[r2SCAN+rVV10 with HSE06 band edges] Mo (110) coating on Sr-terminated SrZrO₃ (010): n-type Schottky barrier height = 1.16 eV
[r²SCAN] interfacial aluminum impurity on silicon lattice sites, Er₃Si₅(11-21) on Si(001), 2D concentration of 1.69×10¹⁴ atoms per cm² (remark: another sort of site lies lower; an idealized interface; this method failed its lab check): electron barrier height = 0.54 eV, φ_B,p = 0.24 eV
[r2SCAN+rVV10 with HSE06 band edges] Ti (0001)–SnSe₂ monolayer interface (remark: the sheet didn't stay whole; this method failed a lab check: a barrier's change between two contacts, against spectra): n-type Schottky barrier height = 0.729 eV, p-type Schottky barrier height = 0.706 eV
[r2SCAN+rVV10 with HSE06 band edges] Co₂Si (101)/HfSe₃ (001) Schottky contact (remark: this method failed a lab check: a barrier's change between two metals on one substrate): n-type Schottky barrier height = 0.0593 eV, p-type Schottky barrier height = 0.767 eV
[r²SCAN] Ga in place of Si at the interface of NiSi2(001) on Si(001), 1.69×10¹⁴ per cm² (remark: an idealized interface; this method failed its lab check): electron barrier height = 0.26 eV, φ_B,p = 0.52 eV
[r2SCAN with hybrid band edges] a-Al₀.₇La₀.₃O₀.₉₁N₀.₃₉/GaN heterojunction (remark: a learned potential made the glass; this method failed a lab check: barrier for electrons): electron barrier height = 1.73 eV
[HSE06] interfacial indium impurity on germanium lattice sites, NiGe(010) on Ge(001), 2D concentration of 1.55×10¹⁴ atoms per cm² (remark: an idealized interface; the same calculation in r2SCAN failed its lab check): electron barrier height = 0.69 eV, φ_B,p = 0.06 eV
[r2SCAN+rVV10 with HSE06 band edges] IrO₂ (110)/MgO (100) Schottky contact (remark: this method failed a lab check: a barrier's change between two metals on one substrate): n-type Schottky barrier height = 4.48 eV, p-type Schottky barrier height = 2.21 eV
[r2SCAN+rVV10 with HSE06 band edges] MnGa (101)/MnO₂ (100) Schottky contact (remark: this method failed a lab check: a barrier's change between two metals on one substrate): n-type Schottky barrier height = 0.17 eV, p-type Schottky barrier height = 1.60 eV
[r2SCAN+rVV10 with HSE06 band edges] NbP (001)/Si (111) Schottky contact (remark: this method failed a lab check: a barrier's change between two metals on one substrate): n-type Schottky barrier height = 0.244 eV, p-type Schottky barrier height = 0.872 eV
[r2SCAN+rVV10 with HSE06 band edges] Fm-3m YH2(111) on Fm-3m ZrO2(111) (remark: this method failed a lab check: a barrier's change between two metals on one substrate): n-type Schottky barrier height = 0.68 eV, p-type Schottky barrier height = 4.32 eV
[r2SCAN+rVV10 with HSE06 band edges] Ru (0001)/AlTaO₄ (010) Schottky contact (remark: this method failed a lab check: a barrier's change between two metals on one substrate): n-type Schottky barrier height = 1.13 eV, p-type Schottky barrier height = 3.85 eV
[r2SCAN+rVV10 with HSE06 band edges] cubic TaN (100)/SnF₄ (001) Schottky contact (remark: this method failed a lab check: a barrier's change between two metals on one substrate): n-type Schottky barrier height = -0.03 eV, p-type Schottky barrier height = 5.58 eV
[r2SCAN+rVV10 with HSE06 band edges] Rh (111) coating on KMgF₃ (110): n-type Schottky barrier height = 3.81 eV
[r2SCAN+rVV10 with HSE06 band edges] Fm-3m Al(110) on P-1 Bi4O7(010), fit 3 (remark: this method failed a lab check: a barrier's change between two metals on one substrate): n-type Schottky barrier height = 0.387 eV, p-type Schottky barrier height = 1.70 eV
[r2SCAN with hybrid band edges] a-Hf₂La₂O₇/4H-SiC heterojunction (remark: a learned potential made the glass; this method failed a lab check: barrier for electrons): electron barrier height = 0.593 eV
[r2SCAN+rVV10 with HSE06 band edges] Pt₂Si₃ (10-10)/AgBr (100) Schottky contact (remark: this method failed a lab check: a barrier's change between two metals on one substrate): n-type Schottky barrier height = 1.36 eV, p-type Schottky barrier height = 0.59 eV
[r2SCAN+rVV10 with HSE06 band edges] Re (10-10)/ZnSiO₃ (100) Schottky contact (remark: this method failed a lab check: a barrier's change between two metals on one substrate): n-type Schottky barrier height = 1.91 eV, p-type Schottky barrier height = 3.64 eV
[r2SCAN with HSE06 band edges] NiGa on top of BP (001) (remark: this method failed a lab check: a barrier's change between two contacts on one III–V crystal; this method failed a lab check: a barrier's change between two nitrides or other such compounds on Si or Ge): n-type Schottky barrier height = 1.36 eV, p-type Schottky barrier height = 0.58 eV
[r2SCAN+rVV10 with HSE06 band edges] YbIn (100)/GeAsSe (001) Schottky contact (remark: this method failed a lab check: a barrier's change between two metals on one substrate): n-type Schottky barrier height = 1.43 eV, p-type Schottky barrier height = 0.85 eV
[r2SCAN+rVV10 with HSE06 band edges] CuAl₂ (101)/Ge (100) Schottky contact (remark: this method failed a lab check: a barrier's change between two metals on one substrate): n-type Schottky barrier height = 0.678 eV, p-type Schottky barrier height = -0.00723 eV
[r2SCAN with hybrid band edges] a-Ta₀.₈Mg₀.₂O₂.₂/GaN heterojunction (remark: a learned potential made the glass; this method failed a lab check: barrier for electrons): electron barrier height = 1.509 eV
[r2SCAN with hybrid band edges] amorphous HfO2 on InGaP2 (remark: a learned potential made the glass; this method failed its lab check): electron barrier height = 2.104 eV, hole barrier height = 2.387 eV
[r2SCAN+rVV10 with HSE06 band edges] monolayer PtTe2 on Cu(100) (remark: this method failed a lab check: a barrier's change between two contacts, against spectra): n-type Schottky barrier height = 0.847 eV, p-type Schottky barrier height = -0.196 eV